DFT results

formula & symmetry & method & result \\
\hline
tetragonal Ta$_2$CrCo & P4/mmm, No. 123 & PET-OMat-S (machine-learned potential) & cell volume (Z = 1) 58.18 Å³ \\
orthorhombic Hf$_2$Pt$_3$Ni$_3$ & Pmmm, No. 47 & MACE-MPA-0 (machine-learned potential) & unit cell volume 117.7 Å³; number of atoms in the cell 8 \\
monoclinic Ir$_2$Cu$_2$Pd & C2/m, No. 12 & HSEsol & cell volume V (10 atoms) 131.4 Å³ \\
monoclinic Cs$_7$SbTe$_2$ & P2/m, No. 10 & r²SCAN+rVV10 & unit cell volume 1074 Å³; number of formula units Z 2 \\